First-principles data

Task: estimate the r2SCAN meta-GGA result for PrIrGe (Pnma) (remark: metallic, and in good metals electrons carry most of the heat).
Answer: ratio of bulk modulus to shear modulus 2.35, longitudinal sound velocity 4.08 km s⁻¹, speed of sound (transverse waves) 2.13 km s⁻¹, mean sound speed 2.38 km s⁻¹, Debye temperature (ΘD) 260 K and κL,min 0.63 W m-1 K-1

Task: estimate the HISS result for Hg_{Ga} (5-fold site) in La2ZnGa3Al4 (P-4m2) (substituted fraction x = 1/12).
Answer: mean density of states in a window of roughly ±0.4 eV centred on EF 0.307 states/eV per atom